DFT results

crystal, space group, functional, remark, ΔE_mix vs. R3m KNbO3 and R3m CsNbO3 [meV atom⁻¹]
Cs2KNb3O9, P3m1, PET-OMat-S (machine-learned potential), doubtful: the cell and its end members may not have kept one structure, 15.42